Simulation summary

Calculations on BaCa2RhO5 (Immm, no. 71) with r²SCAN yield an electron DOS mass mde of 5.4 m_e, an effective density of states at the conduction band edge at 300 K of 3.1e+20 cm⁻³, an energy offset of the next same-spin conduction band of 0.06 eV, a valence-band hole effective mass of 3.3 m_e, a mh* (DOS) of 6.1 m_e and an effective density of states in the valence band at 300 K of 3.8e+20 cm⁻³.
With HSE06 + SOC, we obtain for holes in KNaMg2Si4O10F2 (C2/m, no. 12) (remark: The holes are so heavy that they may hop rather than move in bands, which the calculation assumes) a thermopower S with 1e+18 carriers/cm³ at 900 K of 851 μV K⁻¹, a thermopower S with 1e+19 carriers/cm³ at 900 K of 652 μV K⁻¹, a thermopower S with 1e+20 carriers/cm³ at 900 K of 454 μV K⁻¹ and a thermopower S with 1e+21 carriers/cm³ at 900 K of 260 μV K⁻¹.
With HSE06, we obtain for GaAlN2 (Cm, no. 8) a calculated E_gap of 4.28 eV.
Calculations on ZnBr3 (C2, no. 5) with r²SCAN (remark: without LO-TO splitting) yield a highest phonon wavenumber at q = 0 (without LO–TO splitting) of 223 cm-1.
With HSE06+D3, we obtain for CuGaSi2P4 (I-42m) a V/N of 17.8 Å^3/atom.
With r2SCAN+rVV10 with HSE06 band edges, we obtain for P63/mmc BN(0001) on I4/mmm KrF2(211) a hole barrier from BN into KrF2 of 2.04 eV and an electron barrier from KrF2 into BN of 2.91 eV.
Calculations on Cs2Ga2As2O7 (Imm2, no. 44) with r²SCAN yield an electron DOS mass mde of 1.8 m_e, an effective density of states at the conduction band edge at 300 K of 5.8e+19 cm⁻³, an energy separation between the two lowest conduction bands of 0.76 eV, a valence-band hole effective mass of 3.7 m_e, a mh* (DOS) of 10 m_e and an effective density of states in the valence band at 300 K of 8.3e+20 cm⁻³.
Calculations on Sb3Te2Se2 (C2/m) with r2SCAN+rVV10 yield an avg. Bader charge (Sb) of 0.69 e, an avg. Bader charge (Te) of -0.35 e and an avg. Bader charge (Se) of -0.68 e.
Calculations on Rb4RuH6 (R-3c) with HSE06 yield a calculated Eg (direct) of 1.66 eV and a calculated fundamental gap including spin–orbit effects of 1.61 eV.
Calculations on La2Pd4Zn5 (Fmmm) with r²SCAN yield a color coordinate L* of 77, an a* value of 6, a CIELAB yellow-blue coordinate b* of 2 and a metric chroma C*ab of 6.
Calculations on Mg3Zn3S2Te3Se (Cm, no. 8) (uniaxial [010] strain of +2%) with r²SCAN yield a static dielectric constant ε0 of 8.8.
Calculations on In2AlMoO6 (R3, no. 146) with r2SCAN+U yield an electron band mass of 0.34 m_e.
With r2SCAN+rVV10 with HSE06 band edges, we obtain for P-6m2 GaSe (0001) grown on Pa-3 MgSe2 (100) a hole barrier from GaSe into MgSe2 of 0.379 eV and an electron barrier from MgSe2 into GaSe of -0.506 eV.
With r2SCAN+U, we obtain for KNiAl2(PO4)3·2H2O (C2/c) a first moment of the normalized potassium partial phonon density of states of 84 cm-1, a first moment of the normalized nickel partial phonon density of states of 212 cm-1, a first moment of the normalized aluminum partial phonon density of states of 452 cm-1, a first moment of the normalized hydrogen partial phonon density of states of 1705 cm-1, a first moment of the normalized phosphorus partial phonon density of states of 657 cm-1 and a first moment of the normalized oxygen partial phonon density of states of 519 cm-1.
With r²SCAN, we obtain for Lu3N2 (R-3m, no. 166) a V/N of 16.5 Å^3/atom.
Calculations on C11b molybdenum digermanide (shear strain of +3% between the [001] and [100] directions) with HSE06 yield a lowest optical-branch frequency at the BZ center (negative for an imaginary mode) of 182.3 cm-1.